According to r2SCAN+DMFT at 600 K with no U on the anions, orthorhombic LaTi₄N₆ (space group Cmcm) has a ratio of DMFT to DFT optical spectral weight up to 0.5 eV of 95 %, a DMFT luminous transmittance of a 10 nm thick metallic film of 60 %, a flat-surface solar absorptivity calculated by DMFT of 67.1 %, an absorption coefficient at a wavelength of 5000 nm from dynamical mean-field theory of 22.2 per μm, a DMFT reflectance at 5000 nm of 78 % and a paramagnetic gap from the DMFT optics calculation of 0.0 eV.